Calculated properties

crystal & method & remark & result \\
\hline
amorphous Hf0.5Sc0.5O1.5N0.17 on monolayer MoTe2 & r²SCAN with hybrid band edges & a learned potential made the glass; this method failed its lab check & electron barrier 1.89 eV; hole barrier 1.794 eV \\
ZrRuSi on 3C-SiC(001) & r²SCAN with HSE06 band edges & this method failed its lab check & electron barrier 0.35 eV; hole barrier 1.87 eV \\
NiAs on Ga2AsP(001) & r²SCAN with HSE06 band edges & this method failed a lab check: a barrier's change between two contacts on one III–V crystal; this method failed a lab check: a barrier's change between two nitrides or other such compounds on Si or Ge & electron barrier 1.17 eV; hole barrier 0.64 eV \\
RuB2 on SiGe(110) & r²SCAN with HSE06 band edges & this method failed its lab check & electron barrier 0.82 eV; hole barrier 0.22 eV \\
Pb(111) on PbF2(111) (fluorite structure) & r²SCAN+rVV10 with HSE06 band edges & - & electron barrier 1.90 eV \\
a-Ba0.8Si0.2O1.2 gate dielectric on GaN & r²SCAN with hybrid band edges & a learned potential made the glass; this method failed a lab check: barrier for electrons & electron barrier 1.479 eV \\
Ag(001) coating on HfO2(210) (polar orthorhombic hafnia type) & r²SCAN+rVV10 with HSE06 band edges & - & electron barrier 2.60 eV \\
Cu(111) coating on SnO2-ended cubic perovskite-structured BaSnO3(001) & r²SCAN+rVV10 with HSE06 band edges & - & electron barrier 0.0772 eV \\
ScB2/GaAs(001) Schottky junction & r²SCAN with HSE06 band edges & this method failed its lab check & electron barrier 0.37 eV; hole barrier 0.86 eV \\
LaSi2/BeTe(001) Schottky junction & r²SCAN with HSE06 band edges & this method failed a lab check: a barrier's change between two contacts on one III–V crystal; this method failed a lab check: a barrier's change between two nitrides or other such compounds on Si or Ge & electron barrier 1.42 eV; hole barrier 0.984 eV \\
W2B(101) (I4/mcm)/NaI(100) (Fm-3m) stack & r²SCAN+rVV10 with HSE06 band edges & this method failed a lab check: a barrier's change between two metals on one substrate & electron barrier 1.33 eV; hole barrier 3.14 eV \\
PdSi on Si(001), with segregated La & r²SCAN with HSE06 band edges & this method failed its lab check & electron barrier 0.36 eV; hole barrier 0.75 eV \\
PdSi on Ge(110) & r²SCAN with HSE06 band edges & - & electron barrier 0.71 eV; hole barrier -0.06 eV \\
Pt(111) coating on rock salt-structured LiCl(110) & r²SCAN+rVV10 with HSE06 band edges & - & electron barrier 4.63 eV \\
Ta/In2AsP(110) Schottky junction & r²SCAN with HSE06 band edges & this method failed a lab check: a barrier's change between two contacts on one III–V crystal; this method failed a lab check: a barrier's change between two nitrides or other such compounds on Si or Ge & electron barrier 0.13 eV; hole barrier 0.62 eV \\
HfC/c-BN(001) Schottky junction & r²SCAN with HSE06 band edges & this method failed its lab check & electron barrier 3.00 eV; hole barrier 2.78 eV \\